{"formula": "cubic BaSrCaFeSe6", "sg": "F-43m", "xc": "r2SCAN meta-GGA", "density of states within about 0.2 eV of the Fermi level [states/eV per atom]": 0.518, "spin polarisation near the Fermi level [%]": 8.76, "largest spin moment on one atom [μB]": 3.079}
{"formula": "monoclinic HfVS4", "sg": "P2/m", "xc": "vdW-DF-C09", "density of states within about 0.2 eV of the Fermi level [states/eV per atom]": 0.479, "spin polarisation near the Fermi level [%]": 79.65, "largest spin moment on one atom [μB]": 1.066}
{"formula": "cubic CaYAgGa", "sg": "F-43m", "xc": "DFT-LDA", "density of states within about 0.2 eV of the Fermi level [states/eV per atom]": 0.592, "mean Fermi velocity [10⁵ m/s]": 4.900}
{"formula": "VSn2", "sg": "I4/mcm", "case": "(101) surface, 4.1 Å film", "xc": "HSEsol", "density of states within about 0.2 eV of the Fermi level [states/eV per atom]": 0.369}
{"formula": "rhombohedral Hf2V3Mn", "sg": "R-3m", "xc": "AM05", "density of states within about 0.2 eV of the Fermi level [states/eV per atom]": 1.209}
{"formula": "hexagonal ZrW2C", "sg": "P6_3/mmc", "xc": "HSE06 hybrid DFT", "density of states within about 0.2 eV of the Fermi level [states/eV per atom]": 0.568}
{"formula": "tetragonal Hf2Al", "sg": "I4/mcm", "xc": "r2SCAN meta-GGA", "density of states within about 0.2 eV of the Fermi level [states/eV per atom]": 0.927}
{"formula": "cubic MgZr3C", "sg": "Pm-3m", "xc": "r2SCAN meta-GGA", "density of states within about 0.2 eV of the Fermi level [states/eV per atom]": 0.473, "shear modulus (Hill average) [GPa]": 89.96, "Young's modulus (Hill average) [GPa]": 217.7, "elastic constant C11 [GPa]": 265.3, "elastic constant C12 [GPa]": 54.87, "elastic constant C44 [GPa]": 81.01}
{"formula": "trigonal Fe3Al2Ga", "sg": "P-3m1", "xc": "DFT-LDA", "density of states within about 0.2 eV of the Fermi level [states/eV per atom]": 1.091, "spin polarisation near the Fermi level [%]": -62.59, "shear modulus (Hill average) [GPa]": 112.8, "Young's modulus (Hill average) [GPa]": 286.5, "elastic constant C11 [GPa]": 389.2, "elastic constant C12 [GPa]": 132.7}
{"formula": "ZrTaAu8", "sg": "Cmmm", "xc": "SCAN", "density of states within about 0.2 eV of the Fermi level [states/eV per atom]": 0.460}
{"formula": "Eu2MgZnAl6", "sg": "C222", "xc": "optB86b-vdW+U", "density of states within about 0.2 eV of the Fermi level [states/eV per atom]": 0.265, "spin polarisation near the Fermi level [%]": -1.62, "largest spin moment on one atom [μB]": 6.727}
{"formula": "trigonal SnSi6C", "sg": "P3m1", "case": "at 5 GPa", "xc": "GFN1-xTB (tight binding)", "density of states within about 0.2 eV of the Fermi level [states/eV per atom]": 0.514}
{"formula": "LaRu2Si2B", "sg": "P4/mmm", "xc": "HISS", "density of states within about 0.2 eV of the Fermi level [states/eV per atom]": 0.277}
{"formula": "rhombohedral Hf2GaO", "sg": "R3m", "case": "on the lattice of Ti2GaO", "xc": "vdW-DF3-opt1", "density of states within about 0.2 eV of the Fermi level [states/eV per atom]": 0.840, "mean Fermi velocity [10⁵ m/s]": 2.394}
{"formula": "Ta2RhTe6", "sg": "C2/m", "xc": "rVV10", "density of states within about 0.2 eV of the Fermi level [states/eV per atom]": 0.545}
{"formula": "CuGa2Te4", "case": "film, in (101) orientation,, about 10 Å thick (on the ordered crystal's own axes)", "xc": "DFT-LDA", "density of states within about 0.2 eV of the Fermi level [states/eV per atom]": 0.553}
{"formula": "hexagonal TiAs", "sg": "P6_3/mmc", "case": "+4.5% uniaxial strain along [11-20], other dimensions held", "xc": "LAK", "density of states within about 0.2 eV of the Fermi level [states/eV per atom]": 0.517, "energy relative to the unstrained cell [meV/atom]": 21.79, "uniaxial stress, positive in tension [GPa]": 7.712}
{"formula": "rhombohedral Cd2Fe3Si", "sg": "R-3m", "case": "+0.8% biaxial strain in the (0001) plane", "xc": "mBEEF", "density of states within about 0.2 eV of the Fermi level [states/eV per atom]": 0.470, "spin polarisation near the Fermi level [%]": -29.06, "largest spin moment on one atom [μB]": 2.582, "energy relative to the unstrained cell [meV/atom]": 0.877, "mean in-plane stress, positive in tension [GPa]": 1.562}
{"formula": "orthorhombic YB", "sg": "Cmcm", "case": "(100) face, 8.8 Å film", "xc": "HSE06 hybrid DFT", "density of states within about 0.2 eV of the Fermi level [states/eV per atom]": 0.504}
{"formula": "Ag2Co2PtAl5", "sg": "C2/m", "xc": "r2SCAN meta-GGA", "density of states within about 0.2 eV of the Fermi level [states/eV per atom]": 0.420}
{"formula": "tetragonal Nb7Cu", "sg": "I4/mmm", "xc": "DFT (PBEsol)", "density of states within about 0.2 eV of the Fermi level [states/eV per atom]": 1.028}
{"formula": "rhombohedral CdTi2C", "sg": "R3m", "xc": "DFT (PBEsol)", "density of states within about 0.2 eV of the Fermi level [states/eV per atom]": 0.620, "mean Fermi velocity [10⁵ m/s]": 2.971, "shear modulus (Hill average) [GPa]": 50.37, "Young's modulus (Hill average) [GPa]": 133.2, "elastic constant C11 [GPa]": 256.2, "elastic constant C12 [GPa]": 91.31}
{"formula": "tetragonal Mo2Co", "sg": "I4/mcm", "case": "-1.5% uniaxial strain along [110]", "xc": "HSE06 hybrid DFT", "density of states within about 0.2 eV of the Fermi level [states/eV per atom]": 0.738}
{"formula": "Ru2CoNi", "sg": "R-3m", "case": "(11-20) surface, 6.5 Å film", "xc": "DFT (PBEsol)", "density of states within about 0.2 eV of the Fermi level [states/eV per atom]": 1.426, "spin polarisation near the Fermi level [%]": -14.09, "largest spin moment on one atom [μB]": 1.623}